First-principles data

Crystal; Symmetry; Method; S_vib at 50 K [J/(mol K)]; S_vib at 100 K [J/(mol K)]; S_vib at 200 K [J/(mol K)]; S_vib at 298 K [J/(mol K)]; S_vib at 600 K [J/(mol K)]; S_vib at 1000 K [J/(mol K)]
C4H5FO2; P21/c; r2SCAN+rVV10; 23; 58; 113; 156; 266; 376
Cr1 Mg2 S8 Sc3; R-3m; r2SCAN; 21; 87; 238; 356; 584; 759